Calculated properties

Ga1 In1 O3 (space group R-3), In<sub>i</sub>
functional: HSE06 hybrid DFT
remark: further charges may be stable
trap level E<sub>t</sub> − E<sub>v</sub> (3+/2+): 3.27 eV
trap depth E<sub>c</sub> − E<sub>t</sub> (3+/2+): 0.15 eV
trap level E<sub>t</sub> − E<sub>v</sub> (2+/1+): 3.35 eV
trap depth E<sub>c</sub> − E<sub>t</sub> (2+/1+): 0.07 eV
trap level E<sub>t</sub> − E<sub>v</sub> (1+/0): 3.40 eV
trap depth E<sub>c</sub> − E<sub>t</sub> (1+/0): 0.02 eV

Ca2 Ge1 N4 Si1 (space group I-4), V<sub>Ca</sub>, Wyckoff site 2c, atomic coordinates 0, 0.5, 0.25
functional: HSE06 hybrid DFT
trap level E<sub>t</sub> − E<sub>v</sub> (1-/2-): 0.81 eV
trap depth E<sub>c</sub> − E<sub>t</sub> (1-/2-): 4.20 eV

amorphous La2Si2O7, Si on O's site, mean over sites
functional: HSE06 hybrid DFT
remark: this method failed its lab check; a learned potential made the glass
trap level E<sub>t</sub> − E<sub>v</sub> (1-/2-): 4.24 eV
trap depth E<sub>c</sub> − E<sub>t</sub> (1-/2-): 1.60 eV
trap level E<sub>t</sub> − E<sub>v</sub> (2+/0): 3.77 eV
trap depth E<sub>c</sub> − E<sub>t</sub> (2+/0): 2.07 eV
trap level E<sub>t</sub> − E<sub>v</sub> (0/2-): 4.53 eV
trap depth E<sub>c</sub> − E<sub>t</sub> (0/2-): 1.30 eV

ordered In<sub>0.125</sub>Ga<sub>0.875</sub>As (space group F-43m), Mg<sub>In</sub>
functional: DD-RSH-CAM
trap level E<sub>t</sub> − E<sub>v</sub> (0/1-): 0.03 eV
trap depth E<sub>c</sub> − E<sub>t</sub> (0/1-): 1.16 eV

Ag2 Cd1 Se2 Si1 Te2 (space group C2), V<sub>Te</sub>
functional: HSE06 hybrid DFT
trap level E<sub>t</sub> − E<sub>v</sub> (2+/0): 0.33 eV
trap depth E<sub>c</sub> − E<sub>t</sub> (2+/0): 1.00 eV
trap level E<sub>t</sub> − E<sub>v</sub> (0/1-): 0.97 eV
trap depth E<sub>c</sub> − E<sub>t</sub> (0/1-): 0.36 eV
trap level E<sub>t</sub> − E<sub>v</sub> (1-/2-): 1.23 eV
trap depth E<sub>c</sub> − E<sub>t</sub> (1-/2-): 0.10 eV

xenotime-type scandium orthoarsenate, V<sub>O</sub>
functional: HSE06 hybrid DFT
remark: further charges may be stable
trap level E<sub>t</sub> − E<sub>v</sub> (2+/0): 2.33 eV
trap depth E<sub>c</sub> − E<sub>t</sub> (2+/0): 3.67 eV

Ga4 Hg1 Sb4 Te1 (space group R3m), F<sub>Te</sub>
functional: r²SCAN+rVV10 with HSE06 band edges
trap level E<sub>t</sub> − E<sub>v</sub> (1+/1-): 0.16 eV
trap depth E<sub>c</sub> − E<sub>t</sub> (1+/1-): 0.41 eV

forsterite (Mg2SiO4) (space group Pnma), interstitial H
functional: r²SCAN with HSE06 band edges
trap level E<sub>t</sub> − E<sub>v</sub> (1+/1-): 4.42 eV
trap depth E<sub>c</sub> − E<sub>t</sub> (1+/1-): 2.28 eV

yttrium molybdate (Y<sub>2</sub>Mo<sub>3</sub>O<sub>12</sub>) (space group P-42<sub>1</sub>m), Y<sub>i</sub>
functional: DD-RSH-CAM
trap level E<sub>t</sub> − E<sub>v</sub> (3+/2+): 4.44 eV
trap depth E<sub>c</sub> − E<sub>t</sub> (3+/2+): 2.61 eV
trap level E<sub>t</sub> − E<sub>v</sub> (2+/1+): 5.08 eV
trap depth E<sub>c</sub> − E<sub>t</sub> (2+/1+): 1.97 eV
trap level E<sub>t</sub> − E<sub>v</sub> (1+/0): 5.34 eV
trap depth E<sub>c</sub> − E<sub>t</sub> (1+/0): 1.71 eV

wurtzite gallium mononitride, (Be<sub>Ga</sub> + V<sub>Ga</sub>) complex
functional: HSE06 hybrid DFT
remark: Be_Ga–v_Ga(+2) can rearrange into a lower defect; the host may rearrange around Be_Ga–v_Ga(+2); Be_Ga–v_Ga(+1) can rearrange into a lower defect; the host may rearrange around Be_Ga–v_Ga(+1); Be_Ga–v_Ga can rearrange into a lower defect
trap level E<sub>t</sub> − E<sub>v</sub> (2+/1+): 0.56 eV
trap depth E<sub>c</sub> − E<sub>t</sub> (2+/1+): 2.64 eV

CdBeS2 (space group Pna21), interstitial H
functional: r²SCAN with HSE06 band edges
trap level E<sub>t</sub> − E<sub>v</sub> (1+/1-): 2.20 eV
trap depth E<sub>c</sub> − E<sub>t</sub> (1+/1-): 1.40 eV

Al1 La3 Mg1 S7 (space group P6<sub>3</sub>), Si<sub>Al</sub>
functional: r²SCAN with HSE06 band edges
trap level E<sub>t</sub> − E<sub>v</sub> (1+/1-): 3.15 eV
trap depth E<sub>c</sub> − E<sub>t</sub> (1+/1-): 0.22 eV

Ba2 La1 O6 Sb1 (space group R-3), V<sub>Sb</sub>
functional: HSE06 hybrid DFT
trap level E<sub>t</sub> − E<sub>v</sub> (1-/3-): 2.38 eV
trap depth E<sub>c</sub> − E<sub>t</sub> (1-/3-): 3.47 eV
trap level E<sub>t</sub> − E<sub>v</sub> (3-/5-): 2.63 eV
trap depth E<sub>c</sub> − E<sub>t</sub> (3-/5-): 3.22 eV

scandium oxysulphide (Sc<sub>2</sub>O<sub>2</sub>S) (space group P6<sub>3</sub>/mmc), V<sub>O</sub>
functional: r²SCAN with HSE06 band edges
remark: further charges may be stable
trap level E<sub>t</sub> − E<sub>v</sub> (2+/1+): 1.52 eV
trap depth E<sub>c</sub> − E<sub>t</sub> (2+/1+): 1.66 eV
trap level E<sub>t</sub> − E<sub>v</sub> (1+/0): 2.08 eV
trap depth E<sub>c</sub> − E<sub>t</sub> (1+/0): 1.11 eV

double perovskite Sr<sub>2</sub>NdTaO<sub>6</sub>, H<sub>i</sub>
functional: r²SCAN with HSE06 band edges
remark: 4f levels left out
trap level E<sub>t</sub> − E<sub>v</sub> (1+/1-): 4.03 eV
trap depth E<sub>c</sub> − E<sub>t</sub> (1+/1-): 1.24 eV

B1 Na2 O3 Rb1 (space group Pmmn), V<sub>Rb</sub>
functional: DD-RSH-CAM
remark: further charges may be stable
trap level E<sub>t</sub> − E<sub>v</sub> (0/1-): 2.26 eV
trap depth E<sub>c</sub> − E<sub>t</sub> (0/1-): 5.35 eV

zinc-blende ZnSe (space group F-43m), Al on Zn's site next to a vacancy of Zn
functional: HSE06 hybrid DFT
remark: the host may rearrange around Al_Zn–v_Zn(+1)
trap level E<sub>t</sub> − E<sub>v</sub> (1+/0): 0.32 eV
trap depth E<sub>c</sub> − E<sub>t</sub> (1+/0): 2.09 eV

Cd1 Mg1 Se1 Te1 (space group R3m), V<sub>Te</sub>
functional: HSE06 hybrid DFT
trap level E<sub>t</sub> − E<sub>v</sub> (2+/0): 0.52 eV
trap depth E<sub>c</sub> − E<sub>t</sub> (2+/0): 1.31 eV

Ca3 P14 Si8 (space group P2<sub>1</sub>/c), Se<sub>P</sub>, site multiplicity 4, Wyckoff letter e, coordinates 0.41 0.1 0.29
functional: DD-RSH-CAM
remark: further charges may be stable
trap level E<sub>t</sub> − E<sub>v</sub> (1+/1-): 1.17 eV
trap depth E<sub>c</sub> − E<sub>t</sub> (1+/1-): 0.38 eV

Al3BC3 (space group P63cm), Be on B's site, site 4b at 1/3 2/3 0.26
functional: HSE06 hybrid DFT
trap level E<sub>t</sub> − E<sub>v</sub> (0/1-): 0.16 eV
trap depth E<sub>c</sub> − E<sub>t</sub> (0/1-): 2.42 eV

Cd1 Sc2 Se4 (space group Fd-3m), V<sub>Se</sub>
functional: DD-RSH-CAM
remark: further charges may be stable
trap level E<sub>t</sub> − E<sub>v</sub> (2+/0): 1.42 eV
trap depth E<sub>c</sub> − E<sub>t</sub> (2+/0): 0.28 eV

LaYZn2As2O2 (space group P4mm), As vacancy, site 1a at 0 0 0.46
functional: HSE06 hybrid DFT
trap level E<sub>t</sub> − E<sub>v</sub> (1+/0): 1.20 eV
trap depth E<sub>c</sub> − E<sub>t</sub> (1+/0): 0.37 eV
trap level E<sub>t</sub> − E<sub>v</sub> (0/1-): 1.26 eV
trap depth E<sub>c</sub> − E<sub>t</sub> (0/1-): 0.32 eV
trap level E<sub>t</sub> − E<sub>v</sub> (1-/2-): 1.36 eV
trap depth E<sub>c</sub> − E<sub>t</sub> (1-/2-): 0.21 eV

Hg2 Te3 Zn1 (space group Cc), Hg<sub>i</sub>
functional: r²SCAN+rVV10 with HSE06 band edges
remark: further charges may be stable
trap level E<sub>t</sub> − E<sub>v</sub> (2+/1+): 0.65 eV
trap depth E<sub>c</sub> − E<sub>t</sub> (2+/1+): 0.01 eV
trap level E<sub>t</sub> − E<sub>v</sub> (1+/0): 0.66 eV
trap depth E<sub>c</sub> − E<sub>t</sub> (1+/0): 0.00 eV

O17 P6 Sr2 (space group P2<sub>1</sub>), V<sub>Sr</sub>, Wyckoff position 2a (0.19, 0, 0.38)
functional: HSE06 hybrid DFT
remark: further charges may be stable
trap level E<sub>t</sub> − E<sub>v</sub> (0/2-): 1.71 eV
trap depth E<sub>c</sub> − E<sub>t</sub> (0/2-): 5.77 eV

zinc-blende ZnS, Si<sub>S</sub>
functional: r²SCAN with HSE06 band edges
trap level E<sub>t</sub> − E<sub>v</sub> (4+/3+): 0.57 eV
trap depth E<sub>c</sub> − E<sub>t</sub> (4+/3+): 2.80 eV
trap level E<sub>t</sub> − E<sub>v</sub> (1+/0): 1.08 eV
trap depth E<sub>c</sub> − E<sub>t</sub> (1+/0): 2.29 eV
trap level E<sub>t</sub> − E<sub>v</sub> (0/1-): 1.76 eV
trap depth E<sub>c</sub> − E<sub>t</sub> (0/1-): 1.61 eV

Mg3P2 (space group Ia-3), Cu on Mg's site
functional: r²SCAN with HSE06 band edges
trap level E<sub>t</sub> − E<sub>v</sub> (0/1-): 0.96 eV
trap depth E<sub>c</sub> − E<sub>t</sub> (0/1-): 1.28 eV

Cu2HgSiSe3S (space group Cm), N on Se's site, site 4b at 0.13 0.22 0.75
functional: r²SCAN with HSE06 band edges
trap level E<sub>t</sub> − E<sub>v</sub> (0/1-): 0.05 eV
trap depth E<sub>c</sub> − E<sub>t</sub> (0/1-): 1.03 eV

α-quartz SiO2 (space group P3221), C on O's site next to N on O's site
functional: HSE06 hybrid DFT
remark: C_O–N_O(+3) may not be converged; the host may rearrange around C_O–N_O(+3)
trap level E<sub>t</sub> − E<sub>v</sub> (3+/1+): 1.10 eV
trap depth E<sub>c</sub> − E<sub>t</sub> (3+/1+): 6.68 eV

calcium dioxide (CaO<sub>2</sub>) (space group C2/c), N<sub>O</sub>
functional: HSE06 hybrid DFT
trap level E<sub>t</sub> − E<sub>v</sub> (1+/0): 1.35 eV
trap depth E<sub>c</sub> − E<sub>t</sub> (1+/0): 3.96 eV
trap level E<sub>t</sub> − E<sub>v</sub> (0/1-): 3.15 eV
trap depth E<sub>c</sub> − E<sub>t</sub> (0/1-): 2.15 eV

amorphous GeO2, P on Ge's site, mean over sites
functional: r2SCAN meta-GGA
remark: the same calculation in HSE06 failed its lab check; a learned potential made the glass
trap level E<sub>t</sub> − E<sub>v</sub> (1+/0): 3.68 eV
trap level E<sub>t</sub> − E<sub>v</sub> (0/1-): 3.27 eV
trap level E<sub>t</sub> − E<sub>v</sub> (1+/1-): 3.47 eV

La2 Mg1 O6 Pt1 (space group P2<sub>1</sub>/c), N<sub>O</sub>, site multiplicity 4, Wyckoff letter e, coordinates 0.26 0.71 0.04
functional: r²SCAN with HSE06 band edges
trap level E<sub>t</sub> − E<sub>v</sub> (0/1-): 1.75 eV
trap depth E<sub>c</sub> − E<sub>t</sub> (0/1-): 2.15 eV

Nd1 S2 Tl1 (space group R-3m), Nd<sub>Tl</sub>
functional: r²SCAN+rVV10 with HSE06 band edges
remark: further charges may be stable; 4f levels left out
trap level E<sub>t</sub> − E<sub>v</sub> (2+/1+): 2.06 eV
trap depth E<sub>c</sub> − E<sub>t</sub> (2+/1+): 0.09 eV
trap level E<sub>t</sub> − E<sub>v</sub> (1+/0): 2.13 eV
trap depth E<sub>c</sub> − E<sub>t</sub> (1+/0): 0.02 eV